Compound; Space group; Case; Functional; Lowest optical phonon frequency at Γ (imaginary shown as negative) [cm^-1]
Na2HgSiS4; I-42m; -1.5% uniaxial strain along [110]; DFT (PBEsol); 42.35